First-principles data

At the r2SCAN+rVV10 level, PtAsBr in P42/mmc shows a real part of the dielectric function at 633 nm of 5.1 and an imaginary relative permittivity (2nk) at 633 nm of 5.2. According to PET-OMat-S (machine-learned potential), AuNi8CuSn2 in P3m1 (remark: without LO-TO splitting) has a highest Γ-point phonon frequency of 230 cm^-1. According to RPA@r2SCAN, VCu in P4/mmm, no. 123 has a ΔEf of 0.16 eV/atom. At the MACE-MPA-0 (machine-learned potential) level, Sr4Zr3PbO12 in Im-3m, no. 229 shows a ΔEf of -2.95 eV/atom.